DFT results

Compound & Symmetry & Theory & Result \\
\hline
TaBSn2 & P3m1, #156 & DFT (r2SCAN) & volume of the unit cell (Z = 1) 83.78 Å³ \\
ordered Hf0.25Zr0.75VGe & I4mm, #107 & HISS & volume of the unit cell 394.9 Å³; number of atoms in the cell 24; volume per atom 16.46 Å³ \\
YIn2 & I4_1/amd, #141 & DFT (r2SCAN) & volume of the unit cell 610.1 Å³; number of formula units Z 8 \\
wurtzite ZnO & P63mc & PET-OMAD-S (machine-learned potential) & volume of the unit cell (Z = 2) 47.24 Å³ \\